Calculated properties

AgInTe2 (silver indium ditelluride) (space group P-4m2), T = 300 K by r2SCAN+rVV10 → phonon frequency below which 50% of the heat is carried 24 cm-1, phonon frequency below which 90% of the heat is carried 71 cm-1
AlBiBa2O6 (space group Fm-3m), T = 600 K by r2SCAN → phonon frequency below which 50% of the heat is carried 77 cm-1, phonon frequency below which 90% of the heat is carried 291 cm-1
RuTeSe (space group P213), at 300 K by r2SCAN → phonon frequency below which 50% of the heat is carried 75 cm-1, phonon frequency below which 90% of the heat is carried 158 cm-1
Na3Ca3AlSb4 (space group P63mc), at 300 K by r2SCAN+rVV10 → phonon frequency below which 50% of the heat is carried 27 cm-1, phonon frequency below which 90% of the heat is carried 79 cm-1
KSrVO4 (potassium strontium orthovanadate) (space group P212121), T = 300 K by r2SCAN → phonon frequency below which 50% of the heat is carried 59 cm-1, phonon frequency below which 90% of the heat is carried 189 cm-1
Bi2Mn2Ba (space group I4/mmm), T = 300 K by r2SCAN+rVV10 → phonon frequency below which 50% of the heat is carried 36 cm-1, phonon frequency below which 90% of the heat is carried 82 cm-1
CdAg2O4 (space group I41/a), T = 600 K by r2SCAN → phonon frequency below which 50% of the heat is carried 57 cm-1, phonon frequency below which 90% of the heat is carried 205 cm-1
ScK2Si4O10F (space group I4/m), T = 300 K by r2SCAN → phonon frequency below which 90% of the heat is carried 429 cm-1